Q: What does HISS give for WMoF$_{10}$ (P$\bar{1}$) (remark: another spin order may be lower)?
A: The total magnetic moment is 2.00 μB/formula unit.

Q: What does r2SCAN+rVV10 give for MnBiSe$_2$Br (Pnma)?
A: The magnetic moment is 0.00 μB/formula unit.